Rb<sub>4</sub>Nb<sub>2</sub>Si<sub>8</sub>O<sub>23</sub> (P-1)
functional: r²SCAN
electron effective mass m<sub>e</sub>* at 13° to [1−1−1]: 8.4 mₑ
electron effective mass m<sub>e</sub>* at 3° to [1−11]: 44 mₑ

Sc<sub>5</sub>Ni<sub>2</sub>Au (I4/mcm)
functional: r²SCAN
calculated band gap: 0.00 eV

Ba<sub>3</sub>HfTa<sub>4</sub>O<sub>15</sub> (P4/mbm)
functional: r²SCAN
total magnetic moment per atom: 0.00 μ_B/atom

TlAc<sub>2</sub>PuO<sub>8</sub> (P2/m)
functional: r²SCAN
average Tl Bader charge: 1.53 e
average Ac Bader charge: 2.35 e
average Pu Bader charge: 2.75 e
average O Bader charge: -1.12 e